Computed values

Task: estimate the DFT (r2SCAN) result for InSbSe (Pm).
Answer: density 4.99 g/cm³, energy above competing phases 8 meV/atom and cohesive energy 2.94 eV/atom

Task: estimate the DFT (r2SCAN) result for NdHfAl2 (#63).
Answer: density 6.76 g/cm³, energy above competing phases 131 meV/atom and states at Fermi level 0.74 per eV per atom